DFT results

Compound, Symmetry, System, Theory, Remark, Result
LiZrPtIn, P4/nmm, -, DFT (r2SCAN), -, density of states N(E) averaged over approximately EF ± 0.2 eV 0.163 states/eV per atom
RbBr(100) (Fm3̄m) on an AlF₃(011̄2) (R3̄c) substrate, -, -, r2SCAN+rVV10, -, work of separation W_sep 0.422 J m⁻²; shortest interatomic distance across the interface 2.50 Å; interfacial dipole energy -3.77 eV
VGa, P4/mmm, -, DFT (r2SCAN), -, interband contribution to ε2 at 0.5 eV 8.4; interband contribution to ε2 at 0.75 eV 12; interband contribution to ε2 at 1 eV 12; interband contribution to ε2 at 1.25 eV 13; interband contribution to ε2 at 1.5 eV 14; interband contribution to ε2 at 2 eV 20
AgInBi, Immm, "(001) surface, 11.7 Å film", r2SCAN+D4, -, surface energy σ 0.75 J m⁻²
B2S2O9, C2, -, r2SCAN+D3(BJ), -, calculated min. direct gap 8.004 eV
Cd₄SeTe₃, Amm2, -, DFT (r2SCAN), -, volume 33.6 Å^3/atom
Ge₃Pb₃C₂, Cm, -, PET-OMat-S (machine-learned potential), without LO-TO splitting, highest optical phonon frequency at Γ 587 cm⁻¹
PdTiSe₂, C2/m, -, r2SCAN+rVV10 shifted to the HSE06 gap, -, calculated excess of the optical onset over the energy gap 0.07 eV; lowest photon energy with direct absorption coefficient α_dir ≥ 10 μm⁻¹ 1.23 eV; direct optical absorption coefficient α at λ = 589 nm 50 per μm; ideal solar cell efficiency for a 0.5 μm thick absorber with direct absorption only 30.7 %
NaCaPt₂P₂, Pmc2₁, -, DFT (r2SCAN), -, unscreened free-carrier plasma energy ħω_p 2.69 eV; minimum unscreened plasma energy over polarizations 2.33 eV; lowest volume plasmon energy Ep 16.92 eV; solar energy absorption of an opaque layer 61 %; width of the energy range where the principal components of Re ε differ in sign 0.04 eV
TaRhAl₅, P4/mmm, in the unit cell of ZrRhAl₅, DFT (r2SCAN), -, average nearest-neighbour interatomic distance 2.620 Å; average Ta-site bond length (12 nearest neighbors) 2.893 Å
SrPb2SnTe4, R-3m, -, HSEsol, -, calculated minimum direct band gap 1.08 eV; mass density 6.98 g/cm3; E_compound − E_competing phases 22 meV per atom
KAgO₂, C2/m, -, DFT (r2SCAN), without LO-TO splitting, highest optical phonon frequency at Γ 582 cm⁻¹
PbMgCd2F8, P2/m, -, DFT (r2SCAN), -, heat of formation -2.78 eV per atom
Mg₆PdBi₂, P6̄2m, -, DFT (r2SCAN), -, DOS at EF 0.44 per eV per atom
CuMgF6, R-3, -, r2SCAN shifted to the HSE06 gap, -, ordinary refractive index at 589 nm 2.69; RI at 589 nm (along c) 3.13
LiPbYS₃, C2/m, -, r2SCAN shifted to the HSE06 gap, -, calculated excess of the optical onset over the energy gap 0.45 eV; lowest photon energy with direct absorption coefficient α_dir ≥ 10 μm⁻¹ 3.50 eV; direct optical absorption coefficient α at λ = 589 nm 0.00 per μm; ideal solar cell efficiency for a 0.5 μm thick absorber with direct absorption only 6.9 %
CaSnS₂F, P4/nmm, temperature: 300 K, r2SCAN+rVV10, -, "median phonon group velocity (heat-carrying modes, minimum-κ direction) 1.6 km/s; median phonon lifetime (heat-carrying modes, minimum-κ direction) 61 ps"
scheelite-type TmVO₄, -, "(001) surface, 5.5 Å slab", N12, doubtful: it includes the strain energy of another functional's geometry, surface energy σ 0.52 J m⁻²
ScSbS₃, R3c, -, r2SCAN+rVV10, -, mass density 3.68 g/cm3; E_compound − E_competing phases 68 meV per atom; E_coh 4.45 eV per atom
NdCuW2O8, P-1, "(-111) surface, ending in O over O and O, from the bulk band edges", hybrid DFT (HSE06), 4f levels left out, surface ionisation energy 6.10 eV
ErMoO₄Cl, C2/m, Mg_{Er}, r2SCAN with HSE06 band edges, 4f levels left out, (+/0) CTL above the VBM 0.29 eV; donor ionization energy (+/0) 3.47 eV; acceptor ionization energy (0/-) 1.08 eV; (0/-) CTL below the CBM 2.68 eV
Ti₆Ir₂In, C2/m, -, DFT (r2SCAN), -, product of resistivity and electron mean free path along the least favourable axis 34.5 ×10⁻¹⁶ Ω m²
monoclinic Ga₂O₃, -, S_{O}-Hᵢ, hybrid DFT (HSE06), -, "binding energy (positive if bound) for EF = Ev + Eg/2 0.00 eV; binding energy (positive if bound) for n-type limit, EF = Ec 0.00 eV; binding energy (positive if bound) for neutral pair from neutral constituents 0.00 eV"
FePt(101) (P4/mmm) on a Si₂N₂O(110) (Cmc2₁) substrate, -, -, r2SCAN+rVV10, this method failed a lab check: work of separation, work of separation W_sep 2.13 J m⁻²